DFT results

FeTi2Si2 [C2/m]
functional: PET-OMat-S (machine-learned potential)
remark: without LO-TO splitting
highest-frequency Γ mode without LO–TO splitting: 474 cm-1

Ba3AgNb2O9 [C2/m]
functional: DFT (r2SCAN)
4d-projected electron count per Ag site in the occupied bands: 9.4
Ag 4d-band center vs. VBM (occupied states): -3.29 eV
5p-projected electron count per Ba site in the occupied bands: 5.9
Ba 5p-band center vs. VBM (occupied states): -11.33 eV
4d-projected electron count per Nb site in the occupied bands: 2.6
Nb 4d-band center vs. VBM (occupied states): -4.06 eV

YMnIr [Imma, #74]
functional: DFT (r2SCAN)
average net Bader charge per Y atom: 1.59 e
average net Bader charge per Mn atom: 0.16 e
average net Bader charge per Ir atom: -1.75 e

La<sub>2</sub>Ru<sub>5</sub>Ga<sub>9</sub> [I4/mmm, #139]
functional: DFT (r2SCAN)
lanthanum 5d density of states at the Fermi energy per eV per lanthanum atom: 0.19
lanthanum 4f density of states at the Fermi energy per eV per lanthanum atom: 0.037
ruthenium 4d density of states at the Fermi energy per eV per ruthenium atom: 0.46
gallium 4s density of states at the Fermi energy per eV per gallium atom: 0.015
gallium 4p density of states at the Fermi energy per eV per gallium atom: 0.11

Ga4NP2As [Cm], (010) surface, 3.7 Å film
functional: hybrid DFT (HSE06)
conduction band minimum below the vacuum level: 3.10 eV

TaCoCuAl [P4mm]
functional: DFT (r2SCAN)
lattice constant a: 2.817 Å
cell parameter along the c axis: 6.614 Å

Sr2GeN2 [Cmce]
functional: DFT (r2SCAN)
free-carrier plasma frequency: 0.68 eV
r.m.s. Fermi speed: 2.93 ×10⁵ m/s
interconnect figure of merit ρλ: 332 ×10⁻¹⁶ Ω m²
lowest Drude plasma frequency: 0.27 eV
maximum plasma frequency: 1.00 eV
resistivity–mean free path product along the best axis: 169 ×10⁻¹⁶ Ω m²

BaAu2SnSe4 [I222]
functional: r2SCAN+rVV10 and r2SCAN
second-order elastic constant C<sub>44</sub>: 7.1 GPa
second-order elastic constant C<sub>55</sub>: 12.8 GPa
second-order elastic constant C<sub>66</sub>: 17.9 GPa

YFeC [P4<sub>2</sub>/mmc, #131]
functional: DFT (r2SCAN)
Fe–C nearest-neighbor distance: 1.86 Å
Y–C nearest-neighbor distance: 2.54 Å

ZrP2O7 [Pa-3]
functional: DFT (r2SCAN)
bulk modulus of elasticity: 138 GPa
lab value: bulk modulus 39 GPa

Zn<sub>5</sub>HgSe<sub>3</sub>Te<sub>3</sub> [P3m1, #156]
functional: SevenNet-l3i5 (machine-learned potential)
E<sub>form</sub>: -0.49 eV/atom

Ta<sub>4</sub>Fe<sub>4</sub>Si<sub>7</sub> [I4/mmm, #139]
functional: DFT (r2SCAN)
cell volume per atom: 13.1 A^3/atom

SrAu<sub>4</sub>As<sub>2</sub> [P4<sub>2</sub>/mnm, #136]
functional: DFT (r2SCAN)
CIELAB lightness L*: 75
CIELAB a*: 0.00
colour coordinate b*: 0.00
metric chroma C*<sub>ab</sub>: 0.00

C15 YPt<sub>2</sub>(100) on top of tetragonal BaO<sub>2</sub>(001)
functional: r2SCAN+rVV10
remark: this method failed a lab check: work of separation
ideal work of separation: 3.25 J m⁻²

HgMoO<sub>4</sub> (mercuric molybdate) [I4<sub>1</sub>/a, #88]
functional: r2SCAN+rVV10
remark: doubtful
hole eff. mass (directional harmonic avg.): 2.145 mₑ

Ti2(PO4)3 [R-3c], (01-12) surface, ending in O over PO2
functional: DFT (r2SCAN)
surface formation energy: 0.38 J m⁻²

Na<sub>2</sub>Zn<sub>2</sub>TeO<sub>6</sub> [C222<sub>1</sub>, #20]
functional: DFT (r2SCAN)
cell volume per atom: 12.1 A^3/atom

FeNi3 [Pmmn], neutral Fe vacancy, Fe-rich
functional: DFT (r2SCAN)
ΔE<sub>f</sub> without atomic relaxation: 2.34 eV
Δμ<sub>tot</sub>: -3 μ_B

YAg<sub>2</sub> [I4/mmm, #139], at the r2SCAN geometry
functional: RPA
energy of cohesion: 3.58 eV/atom

MnAlIrO<sub>6</sub> [P-31c, #163]
functional: r2SCAN+U
electric field gradient V<sub>zz</sub> at Al: 0.07 ×10²¹ V/m²
asymmetry parameter η of the Al EFG tensor: 0.00
electric field gradient V<sub>zz</sub> at O: 8.45 ×10²¹ V/m²

uranyl molybdate [P21/c]
functional: hybrid DFT (HSE06)
theoretical bandgap: 4.17 eV

AgHg<sub>2</sub>AlTe<sub>4</sub> [I-42m, #121], holes
functional: HSE06 + spin-orbit coupling
Seebeck coefficient S at T = 900 K and doping concentration 1e+18 cm⁻³: 456 μV K⁻¹
Seebeck coefficient S at T = 900 K and doping concentration 1e+19 cm⁻³: 423 μV K⁻¹
Seebeck coefficient S at T = 900 K and doping concentration 1e+20 cm⁻³: 235 μV K⁻¹
Seebeck coefficient S at T = 900 K and doping concentration 1e+21 cm⁻³: 89 μV K⁻¹

HfNi<sub>9</sub>Si<sub>2</sub> [P4/mmm, #123]
functional: DFT (r2SCAN)
Ni–Si nearest-neighbor distance: 2.42 Å
distance between nearest nickel atoms: 2.44 Å
Hf–Ni nearest-neighbor distance: 2.52 Å

HfZr2Ni4Bi4 [I-42m]
functional: hybrid DFT (HSE06)
theoretical bandgap: 0.54 eV